Computed values

Task: estimate the PET-OMat-S (machine-learned potential) result for Nb8TaAl3Mo4 (Pm-3m).
Answer: conventional cell volume (Z = 1) 275.6 Å³

Task: estimate the DFT-PBEsol result for Cd2HfTiO6 (R3).
Answer: conventional cell volume (hexagonal axes) 371.4 Å³ and number of atoms in the cell 30

Task: estimate the DFT-PBEsol result for Mg2Y (I41/amd).
Answer: conventional cell volume 614.3 Å³, number of atoms in the cell 24 and volume per atom 25.59 Å³

Q: What does r2SCAN+rVV10 give for C17H14BrNO4 (P-1)?
A: The conventional cell volume (Z = 2) is 715.6 Å³ and the volume per atom is 9.670 Å³.